DFT results

## tetragonal CaB₂C₂ in P4/mbm, no. 127
r2SCAN results
enthalpy of formation: -0.41 eV per atom